Calculated properties

[r²SCAN+rVV10] RuSi(110) grown on cubic ZnS(110): ideal work of separation = 1.18 J m-2, shortest nearest-neighbour distance across the interface = 2.12 angstrom, interface dipole Δ = 0.33 eV
[r²SCAN+rVV10] Zn3P2(001) grown on ZnSe(100): ideal work of separation = 1.55 J m-2, shortest nearest-neighbour distance across the interface = 2.33 angstrom, interface dipole Δ = -1.80 eV